Compound  Symmetry  Case  Functional  Uniaxial stress, positive in tension [GPa]
Ti2Sn3S7Se3  P3m1  +0.75% uniaxial strain parallel to [11-20]  rVV10  0.716